First-principles data

According to r²SCAN, Ca<sub>4</sub>RhIn(11-1) (space group C2/c, No. 15) has a surface formation energy of 0.6 J m-2. At the r²SCAN level, Y<sub>3</sub>Ag<sub>5</sub>Zn<sub>6</sub> (space group Immm, No. 71) shows an atomic volume of 19 Å3/atom. According to HSE06, RbGa<sub>3</sub>S<sub>5</sub> (space group P2<sub>1</sub>/c, No. 14) has a calculated smallest direct gap of 3.78 eV and a calculated electronic band gap E<sub>g</sub> with SOC included of 3.78 eV. At the r²SCAN level, Sr<sub>2</sub>Pd<sub>3</sub>In<sub>6</sub> (space group P-62m, No. 189) shows an ε<sub>2</sub> at 0.5 eV excluding the intraband (Drude) term of 34, an ε<sub>2</sub> at 0.75 eV excluding the intraband (Drude) term of 34, an ε<sub>2</sub> at 1 eV excluding the intraband (Drude) term of 56, an ε<sub>2</sub> at 1.25 eV excluding the intraband (Drude) term of 44, an ε<sub>2</sub> at 1.5 eV excluding the intraband (Drude) term of 21 and an ε<sub>2</sub> at 2 eV excluding the intraband (Drude) term of 13. At the r2SCAN+rVV10 level, KPb2Cl5 (space group P21/c) (remark: without LO-TO splitting) shows a highest Γ-point phonon frequency of 221 cm^-1. At the r2SCAN+U level, rutile nickel fluoride (evaluated at temperature T = 300 K) shows a lattice thermal conductivity along the a axis of 15 W/(m·K), a lattice thermal conductivity along the b axis of 15 W/(m·K) and a lattice thermal conductivity along the c axis of 26 W/(m·K). According to HSE06, Ta<sub>3</sub>V<sub>3</sub>Rh<sub>2</sub>(10-10) (space group R32, No. 155) (film 10.0 angstroms in thickness) has an electron work function of 4.0 eV. At the r2SCAN+U level, β-cobalt sulfate(100) (outermost layer O, subsurface S and 3 O) shows a displacement of surface oxygen atoms away from the middle of the slab of -0.05 Å.